Rb₃Au₃As₂ (R3̄m, No. 166); a model fitted to full electron-phonon transport (PBEsol, on bands fitted to HSE06's, with spin-orbit coupling); optimised power factor S²σ for hole doping (directional mean, model calibrated on full matrix elements) 4.7 μW/(cm K²)